DFT results

We ran r²SCAN on NaInSe2 [P-3m1, no. 164] and found that its cell volume (4 atoms) is 96.83 Å³. We ran r2SCANh on TlAsSe2 [P2_1/c, no. 14] and found that its cell volume is 1862 Å³, its number of formula units Z is 16 and its volume per atom is 29.10 Å³. When Rb2NiF5 [P4/mmm, no. 123] is calculated with r2SCAN+U, the cell volume is 143.8 Å³ and the number of atoms in the cell is 8. We ran GGA-PBEsol on Li2YO6I [R-3, no. 148] and found that its cell volume (hexagonal axes, 30 atoms) is 346.3 Å³ and its volume per atom is 11.54 Å³. We ran r²SCAN on ordered Cs0.5Rb0.5N3 [R-3m, no. 166] and found that its cell volume (hexagonal axes) is 479.5 Å³ and its number of atoms in the cell is 24. When PtMn3 [Pm-3m, no. 221] is calculated with DFT-LDA (remark: not the ground state; doubtful), the cell volume (Z = 1) is 45.22 Å³. We ran GGA-PBEsol on Ba2NiPdO6 [P-3m1] and found that its cell volume is 137.6 Å³ and its number of formula units Z is 1. We ran PET-OMAD-S (machine-learned potential) on YAl2Hf3C5N [P1] and found that its cell volume is 145.1 Å³, its number of atoms in the cell is 12 and its volume per atom is 12.09 Å³.